Formula & Space group & Functional & Remark & Result \\
\hline
Fe$_{5}$Si$_{3}$ & R$\bar{3}$m & DFT-r2SCAN & - & net magnetic moment 0.00 μB per formula unit \\
YHg$_{2}$ & P6/mmm & r2SCAN+rVV10 & - & magnetic moment per formula unit 0.2 μB \\
β-molybdenum monoboride & - & DFT-r2SCAN & - & total spin moment 0.00 μB per formula unit \\
Bh-ordered CoPt & - & DFT-PBEsol & - & net magnetic moment per formula unit 2.19 μB \\
BaPt3Si & P4mm & DFT-PBEsol & - & net magnetic moment 0.00 μB per formula unit \\
Mo$_{2}$ReSi$_{6}$ & I4/mmm & DFT-r2SCAN & - & net magnetic moment 0.00 μB/formula unit \\
Mn$_{4}$CuGaC$_{2}$ & P$\bar{6}$m2 & DFT-r2SCAN & - & total magnetic moment 0.00 μB/formula unit \\
Zn4SiTe6 & P-421m & r2SCAN+rVV10 & - & total magnetic moment per formula unit 0.00 μB \\
TiBi$_{2}$FeO$_{6}$ & R3 & DFT-r2SCAN & another spin order may be lower & magnetic moment per formula unit 4.0 μB \\
MnOs$_{2}$O$_{6}$ & P321 & DFT-r2SCAN & - & total spin moment per formula unit 1.00 μB \\
BiMnO3 & C2/c & PBE+D3 & - & net magnetic moment 4.0 μB per formula unit \\
Pt$_{2}$Co$_{5}$NiGe$_{4}$ & Fmm2 & DFT-r2SCAN & another spin order may be lower & net magnetic moment 5.06 μB per formula unit \\
Co2NiO3 & P-3m1 & DFT-HSE06 & not the ground state & magnetic moment per formula unit 8.00 μB \\
Co$_{3}$Cu & Imm2 & r2SCAN-L & another spin order may be lower & total spin moment 4.88 μB per formula unit \\
Na$_{2}$PoO$_{4}$ & Pbcn & DFT-r2SCAN & - & net moment 0.00 μB per formula unit \\
Pt$_{5}$Sn$_{2}$ & P4/mmm & DFT-PBE & - & net magnetic moment 0.00 μB per formula unit \\
HfTi$_{3}$O$_{8}$ & Cm & r2SCAN+rVV10 & - & total magnetic moment 0.00 μB/formula unit \\
NaLi$_{2}$Sb & Fm$\bar{3}$m & r2SCAN+rVV10 & - & total spin moment 0.00 μB per formula unit \\
TiV$_{2}$I$_{6}$ & P$\bar{3}$1m & r2SCAN+U+rVV10 & - & magnetic moment 0.00 μB/formula unit \\
CuSbSe & Pnma & r2SCAN+rVV10 & - & net magnetic moment 0.00 μB per formula unit \\
CsSb$_{2}$S$_{4}$ & P$\bar{1}$ & HSE06+D3 & - & total spin moment 0.00 μB/formula unit \\
Mn$_{2}$RuPtP$_{2}$ & Pmn2$_{1}$ & DFT-PBEsol & another spin order may be lower & magnetic moment per formula unit 6.04 μB \\
Fe8Co & I4/mmm & r2SCAN+rVV10 & - & magnetic moment 22.93 μB/formula unit \\
Ba$_{24}$Sb$_{7}$H(BO$_{3}$)$_{8}$ & Cm & HSEsol & - & magnetic moment 0.00 μB per formula unit \\
Ta2MnAl3 & Cmcm & DFT-r2SCAN & - & magnetic moment 0.00 μB/formula unit \\
Hg$_{5}$Cd$_{41}$Te & P3 & r2SCAN+rVV10 & - & total magnetic moment 0.00 μB/formula unit \\
LiSc$_{2}$Ti$_{2}$N$_{5}$ & P4$_{2}$/n & DFT-HSE06 & - & total spin moment 0.00 μB per formula unit \\
Sb$_{6}$Te$_{13}$ & P$\bar{3}$m1 & r2SCAN+rVV10 & - & net moment per formula unit 0.00 μB \\
SrLaCuN2 & P-3m1 & DFT-r2SCAN & - & net magnetic moment 0.00 μB/formula unit \\
Rb$_{2}$Cd$_{17}$ & R$\bar{3}$m & DFT-r2SCAN & - & total magnetic moment 0.00 μB/formula unit \\
manganese(II) bromide & I$\bar{4}$2d & r2SCAN+U+rVV10 & - & net moment 0.00 μB/formula unit \\
ferric oxide & C2 & DFT-PBE & - & magnetic moment per formula unit 2.48 μB \\